Simulation summary

r2SCAN gives orthorhombic Ca2SnTe3 (No. 71) ([010] axis strained uniaxially by -2%) a longest Sn bond length in the first coordination shell of 3.214 angstrom and a mean ε_trans of 0.220 %.